Compound  Symmetry  Functional  Remark  Result
Cs2RuF2I2Br2  Fmmm  SevenNet-0 (machine-learned potential)  doubtful: it relaxed to a cell whose proportions differ from the given one's by over 8%  unit-cell volume 1284 Å³; number of atoms in the cell 36
hcp Tc  -  PET-OMAD-S (machine-learned potential)  -  volume of the conventional unit cell 27.99 Å³; number of atoms in the cell 2
chernovite (YAsO4)  -  DFT-HSE06  -  unit cell volume 314.2 Å³; number of atoms in the cell 24
Pb4SSeTe2  I4/mmm, No. 139  PET-OMAD-S (machine-learned potential)  -  cell volume 973.8 Å³; number of formula units Z 4
SnSe2  Fdd2  MACE-MPA-0 (machine-learned potential)  -  cell volume V 2619 Å³; number of atoms in the cell 72; volume per atom 36.37 Å³
KSrBi  P6_3/mmc, No. 194  r²SCAN+rVV10  -  conventional cell volume (Z = 2) 218.1 Å³
La3YSe6  P3m1, No. 156  DFT-r2SCAN  -  unit cell volume (Z = 1) 295.4 Å³
In8B2AsPSb8  C222, No. 21  DFT-r2SCAN  -  conventional cell volume (Z = 2) 1193 Å³
EuMgBi2  I4/mmm, No. 139  DFT-r2SCAN  -  conventional cell volume 489.0 Å³; number of formula units Z 4; volume per atom 30.56 Å³
Nb2WVO8  Cmmm, No. 65  r²SCAN+rVV10  not the ground state  cell volume 269.2 Å³; number of atoms in the cell 24
Tm2PdPt5B2  P4mm, No. 99  DFT-PBE  -  unit cell volume (10 atoms) 157.7 Å³; volume per atom 15.77 Å³
Cs  Im-3m  B3LYP  -  cell volume V (2 atoms) 249.0 Å³; volume per atom 124.5 Å³